Simulation summary

Crystal, Symmetry, Method, Remark, Heat of formation [eV per atom]
Sr4CoP3 (strontium cobalt phosphide), P21/m, r2SCAN meta-GGA, -, -1.02
ZrNbN2, Pmma, DFT (PBEsol), -, -1.56
Y-Hf-Zn compound Y2HfZn6, P6/mmm, r2SCAN meta-GGA, -, -0.36
Mn-Pd-Cu compound Mn2Pd6Cu, P42/mnm, r2SCAN meta-GGA, -, -0.34
Zn2C (zinc carbide), P63/mmc, SevenNet-0 (machine-learned potential), -, 0.84
Zr-Ta-Ru-Sn compound Zr2TaRu6Sn3, Cmmm, HSE06 hybrid DFT, -, -0.57
Mn-Fe-Co compound MnFeCo2, Fm-3m, r2SCAN meta-GGA, -, -0.20
Mn-Au-Cd compound MnAuCd, I4mm, r2SCAN meta-GGA, -, -0.19
Hf-Mn-Co compound HfMnCo2, Fm-3m, r2SCAN meta-GGA, -, -0.34
Ni5SnAs2 (nickel tin arsenide), I4/mmm, r2SCAN meta-GGA, -, -0.05
FLiO2Se, P21/m, DFT (PBEsol), -, -1.57
Y-Au-Al compound YAu3Al3, P21/m, r2SCAN meta-GGA, -, -0.65
Mg2Pt3Si5 (magnesium platinum silicide), Cmc21, r2SCAN meta-GGA, -, -0.51
ErTa3C4 (erbium tantalum carbide), Cmmm, r2SCAN meta-GGA, -, -0.70
RbGdTe2, R-3m, r2SCAN meta-GGA, -, -1.64
Lu4SSeTe2, P2/m, DFT-LDA, doubtful: it includes the strain energy of another functional's geometry, -1.53
AsLaPPd2, P4/nmm, r2SCAN meta-GGA, -, -1.03
pyrochlore AgO3Sb, -, BEEF-vdW, -, -0.98
Zr2Cr4Si5, Ibam, r2SCAN meta-GGA, -, -0.48
Li4OsH6, R-3c, r2SCAN meta-GGA, -, -0.47
SSe3Sn2, Pmm2, vdW-DF-C09, doubtful: it includes the strain energy of another functional's geometry, -0.26
LuO5SSbZn2, P1, r2SCAN meta-GGA, -, -1.93
Zr-Ru-Ni compound Zr2Ru3Ni, R-3m, r2SCAN meta-GGA, -, -0.40
Cu2InGaO4 (copper indium gallium oxide), P-3m1, r2SCAN meta-GGA, -, -1.36